First-principles data

formula; symmetry; method; energy above hull [meV/atom]; cohesive energy [eV/atom]; states at Fermi level [per eV per atom]; unenhanced Sommerfeld coefficient [mJ/(mol K²)]; density [g/cm³]; formation energy with spin-orbit coupling [eV/atom]
SrAu9Zn3; No. 12; r2SCAN; 0.0; 3.18; 0.29; 8.8; 14.46; -0.338